HSE run on Li4P2O8·4H2O [P21/c] finished: calculated band gap = 6.33 eV
DD-RSH-CAM run on trigonal Cs3H2I [P-3m1] finished: calculated band gap = 5.20 eV
HSE run on rhombohedral SrCr4Se8 [R-3m] finished: calculated band gap = 0.00 eV
HSE run on orthorhombic Ho2UO6 [Immm] (remark: 4f levels left out) finished: calculated band gap = 3.05 eV
DFT-LDA run on monoclinic TaVSi2 [P2/m] finished: calculated band gap = 0.00 eV
HSE run on rhombohedral RaNi2(AsO4)2 [R-3] finished: calculated band gap = 4.78 eV
HSE run on monoclinic AgCuBr4 [C2/c] finished: calculated band gap = 0.99 eV
r2SCAN+rVV10 run on orthorhombic Sr4Sn2Se9 [Pbam] finished: calculated band gap = 1.08 eV